Calculated properties

[MEAM (force field)] Co5Cu (space group P-6m2): cell volume V (Z = 1) = 67.33 Å³, volume per atom = 11.22 Å³
[GGA-PBEsol] NiN (space group F-43m): cell volume V (Z = 4) = 77.57 Å³
[HSEsol] orthorhombic ordered Zr0.25Hf0.75C (space group Pmmm): cell volume V = 98.97 Å³, number of atoms in the cell = 8
[BEEF-vdW] tetragonal TiPt6Ga (space group P4/mmm): cell volume V (8 atoms) = 125.0 Å³